According to r²SCAN, tetragonal AgAs2CuN4 (I-4, No. 82) has a density of 6.512 g/cm³, a mean distance to the nearest neighbour of 1.912 Å, a lattice constant a of 4.839 Å, a lattice constant c of 8.218 Å and a mean distance from the As site to its 4 nearest neighbours of 1.814 Å.